Calculated properties

1. PtAu₂Sn₄(10-17) surface [R-3m]: r²SCAN+rVV10 surface energy 0.81 J/m2
2. Nb₃Au₂(101) surface [I4/mmm], top layer half a plane of Nb, then Au, Nb and Nb: DFT-r2SCAN surface energy 2.20 J/m2
3. LaNiSb [P63/mmc], (11-20) surface, 6.5 Å film: DFT-r2SCAN surface energy 1.19 J/m2
4. LuMgCrS₄(121) surface [Imma]: DFT-r2SCAN (remark: may be polar) surface energy 0.78 J/m2